Sc6O [P-31m], (11-21) surface / PBEsol / surface energy: 1.33 J/m2
rhombohedral Sc3C(11-20) surface [R-3m], 9.8 Å film / HISS (remark: doubtful: it includes the strain energy of another functional's geometry) / surface energy: 1.60 J/m2
trigonal MnCoGa(11-20) surface [P3m1] / r2SCAN / surface energy: 1.71 J/m2
tetragonal NaBa4Al2B8O18Br3(101) surface [P4_2nm] / r2SCAN / surface energy: 0.86 J/m2
tetragonal W2AlB2(211) surface [P4/mbm] / r2SCAN / surface energy: 2.91 J/m2
tetragonal YScO2S(100) surface [P4mm], outermost layer a half-occupied layer of ScOS, subsurface YO / r2SCAN / surface energy: 1.22 J/m2
monoclinic BaAu2Cd3(20-1) surface [C2/m] / r2SCAN / surface energy: 0.59 J/m2
tetragonal LiTlSe2(110) surface [I-42d], 4.2 Å film / PBEsol / surface energy: 0.28 J/m2
monoclinic RbTlGa2Te3(111) surface [C2/m] / r²SCAN+rVV10 / surface energy: 0.37 J/m2
SrMg2As2 [P-3m1], (11-20) surface, 4.4 Å film / r2SCAN / surface energy: 0.79 J/m2
BaAgZn [P63/mmc], (10-12) surface / r2SCAN / surface energy: 0.52 J/m2
orthorhombic Ho2ZnS4(110) surface [Pnma], outermost layer 2 S, subsurface ZnS2 / r2SCAN / surface energy: 0.80 J/m2
tetragonal Zr3Si2(211) surface [P4/mbm] / r2SCAN / surface energy: 1.98 J/m2
monoclinic CaHoV2O6(010) surface [Pc] / r2SCAN / surface energy: 1.34 J/m2
orthorhombic La3Co(100) surface [Pnma], 6.9 Å film / SevenNet-l3i5 (machine-learned potential) / surface energy: 0.56 J/m2
monoclinic Ba6SnO2(11-1) surface [C2/m] / r²SCAN+rVV10 / surface energy: 0.40 J/m2
tetragonal GdCoC(102) surface [P4_2/mmc] / r2SCAN / surface energy: 1.82 J/m2
SrZnCl4 [I41/a], (101) surface / r2SCAN / surface energy: 0.27 J/m2
TlGaTe2 [I4/mcm], (110) surface / r2SCAN (remark: may be polar) / surface energy: 0.46 J/m2
orthorhombic caesium lead bromide(101) surface, outermost layer Br, subsurface Cs / r²SCAN+rVV10 / surface energy: 0.22 J/m2
orthorhombic ordered HgSe0.75S0.25(100) surface [Pmn2_1] / r²SCAN+rVV10 (remark: perhaps lowered by a distortion) / surface energy: 0.29 J/m2
orthorhombic Cs2Se2S(112) surface [Pmn2_1] / r2SCAN / surface energy: 0.19 J/m2
cubic LiRhIn2(210) surface [Fm-3m] / PBEsol / surface energy: 1.20 J/m2
tetragonal SrPbMo2O8(112) surface [I-4] / r²SCAN+rVV10 / surface energy: 0.63 J/m2
tetragonal TiAuAl2(101) surface [P4/mmm] / r2SCAN / surface energy: 1.77 J/m2
orthorhombic V5Sn(100) surface [Cmmm], 8.7 Å film / LDA (remark: doubtful: it includes the strain energy of another functional's geometry) / surface energy: 2.42 J/m2
C12H12CdN12 [P-1], (101) surface, ending in half a plane of N over C, half a plane of N and C / r²SCAN+rVV10 / surface energy: 0.15 J/m2
tetragonal MgBe7Si8P16(100) surface [P-4] / r2SCAN / surface energy: 1.11 J/m2
monoclinic Ru2O5(301) surface [C2/c] / r2SCAN / surface energy: 1.14 J/m2
orthorhombic TeI3Cl(011) surface [Pmn2_1] / r²SCAN+rVV10 / surface energy: 0.17 J/m2
CaRh2Si2 [I4/mmm], (103) surface, ending in Rh over Si / r2SCAN / surface energy: 1.44 J/m2
Cs4Sb2IBrCl10 [Cmmm], (110) surface / r2SCAN / surface energy: 0.11 J/m2